We ran r2SCAN+rVV10 on IrIn6Bi2 [Amm2] and found that its elastic constant (C44) is 20.6 GPa, its elastic constant (C55) is 12.9 GPa and its elastic constant (C66) is 16.6 GPa.

When NaCaCoH6 [F-43m] is calculated with HSE06+BSE, the refractive index at 589 nm with excitons is 1.984.

We ran r2SCAN+rVV10 on AuTaTe5 [Cmcm] and found that its reflectance (450 nm) is 38 %, its reflectance (550 nm) is 47 %, its reflectance (633 nm) is 52 % and its reflectance (650 nm) is 52 %.

When Fe3Co5 [P4/mmm] is calculated with r2SCAN, the colour CIELAB (L*) is 77, the colour CIELAB (a*) is 1, the colour CIELAB (b*) is 2 and the colour CIELAB (C*) is 2.

We ran r2SCAN+rVV10 on Y2RhTe [R3m] and found that its states at the Fermi level per eV per atom of its element (Y 4d) is 0.78, its states at the Fermi level per eV per atom of its element (Rh 4d) is 0.22, its states at the Fermi level per eV per atom of its element (Te 5s) is 0.024 and its states at the Fermi level per eV per atom of its element (Te 5p) is 0.12.

We ran r2SCAN on BaIr2Ga2 [Fddd] and found that its nearest neighbours (Ir–Ga) is 2.43 Å and its nearest neighbours (Ba–Ga) is 3.42 Å.

When CsBiCd2Br8 [C2/m] is calculated with r2SCAN+rVV10, the quadrupole coupling size (Bi) is 29.2 MHz, the highest NQR line (Bi) is 4.81 MHz, the field gradient Vzz (Cd) is -10.7 ×10²¹ V/m² and the field gradient's asymmetry (Cd) is 0.34.

When CaLa2Mn3O9 [P-3c1] is calculated with r2SCAN+U, the resistivity times mean free path along worst axis is 38.8 ×10⁻¹⁶ Ω m² and the spin polarisation of current is 100 %.